DFT results

gallium aluminum selenide GaAlSe2 (I4/mcm)
functional: r²SCAN
remark: has imaginary modes
maximum imaginary frequency in the phonon spectrum (given as negative): -60 1/cm
frequency of the highest phonon mode: 422 1/cm

cesium lanthanum iodide CsLaI4 (Cmc2_1)
functional: r2SCAN+rVV10
energy above hull (E_hull): 70 meV per atom
cohesive energy: 3.52 eV atom⁻¹
density: 4.29 g cm⁻³
DFT+SOC formation energy: -1.706 eV atom⁻¹